DFT results

compound & space group & method & remark & net moment per formula unit [μB] \\
\hline
FeRh2Pd & P4mm & LDA (VWN) & another spin order may be lower & 2.88 \\
CoRh & R$\bar{3}$m & rSCAN & another spin order may be lower & 2.78 \\
BaMn$_2$As$_2$ (barium manganese arsenide) & I4/mmm & BLYP & in its own antiferromagnetic order & 0.00 \\
SnTi$_3$Ca$_4$Si$_4$O$_{20}$ & P$\bar{1}$ & r2SCAN meta-GGA & - & 0.00 \\
WO$_3$ (tungstic oxide) & P2$_1$2$_1$2$_1$ & r2SCAN+U & - & 0.00 \\
Bi$_4$O$_7$ & P$\bar{1}$ & HSE06 hybrid DFT & - & 0.00 \\
NiPtPdFe$_3$ & P4mm & DFT (PBE) & not the ground state & 10.08 \\
Fe$_2$BiKO$_5$ & R3 & r2SCAN+U & - & 0.00 \\